First-principles data

Task: estimate the r2SCAN+rVV10 result for the (010) surface plane of orthorhombic Ba2YInS5 (Cmc21, no. 36) (S-terminated, with InS beneath).
Answer: occupied surface-state energy relative to the VBM 0.68 eV and direction-averaged surface stress (tensile positive) 0.5 N/m